Calculated properties

PtRb2Te2 in Immm | DFT-HSE06 | calculated least direct gap 2.30 eV | calculated band gap with spin-orbit coupling 1.57 eV
Ni6MnO8 in Cmmm | r2SCAN+U | bulk modulus 182 GPa
BaNi5Si3 in Cmcm | DFT-r2SCAN | calculated band gap 0.0 eV
CaCuAgSi2 in I-4m2 | DFT-r2SCAN | permittivity at 633 nm (ε1) 1.2 | permittivity at 633 nm (ε2) 7.3
BiInSi2Te6 in R3, temperature: 300 | r2SCAN+rVV10 | lattice thermal conductivity along c at 300 K by the Boltzmann equation in r2SCAN 0.77 W/(m K)
ZnScInTe3 in Pnma | r2SCAN+rVV10 | formation energy -0.8 eV per atom
BaO2 (barium dioxide) in C2/c, N(O) defect | r2SCAN with HSE06 band edges | unpaired electrons (charge +1) 0.00 | unpaired electrons (charge 0) 1 | unpaired electrons (charge -1) 0.00
GaHf2Pd2Sb in I-42d | DFT-r2SCAN | mean Bader basin volume (Hf) 15.2 Å³ | mean Bader basin volume (Pd) 22.6 Å³ | mean Bader basin volume (Ga) 19.2 Å³ | mean Bader basin volume (Sb) 26.0 Å³
MgPb4S5 in R3m | DFT-PBEsol | calculated band gap 0.7 eV
AsCaPSrZn in Cmc21 | r2SCAN shifted to the HSE06 gap | refractive index at 589 nm (along a) 3.40 | refractive index at 589 nm (along b) 3.42 | refractive index at 589 nm (along c) 3.23
Pd3Sb4Sr2Zn in P-4m2 | DFT-r2SCAN | nearest neighbours (Pd–Sb) 2.65 Å | nearest neighbours (Zn–Sb) 2.75 Å | nearest neighbours (Sr–Sb) 3.50 Å
vanadium aluminium carbide MAX phase in P63/mmc | OFR2 | isotropic shear modulus 136 GPa | isotropic Young's modulus 328 GPa | isotropic Poisson's ratio 0.204 | elastic constant C11 347 GPa | elastic constant C12 85.0 GPa | elastic constant C13 114 GPa; vs observed: shear modulus = 116 GPa, Young's modulus = 235 GPa, Poisson's ratio = 0.2 (211 MAX phase)
Sb5Ti11 in I422 | DFT-r2SCAN | calculated band gap with spin-orbit coupling 0.00 eV
CsLiNpO3 in Cmcm | DFT-r2SCAN | electron mass (along c) 2.2 m_e | electron mass (along a) 3.2 m_e | electron mass (along b) 29 m_e
CoNi2Ta in Pmmn | DFT-r2SCAN | sizes of spin moments (with spin-orbit coupling, Co) 1.39 μB | sizes of spin moments (with spin-orbit coupling, Ni) 0.29 μB
Ca2LaS4Y in P2/m | DFT-r2SCAN | formation energy -2.4 eV per atom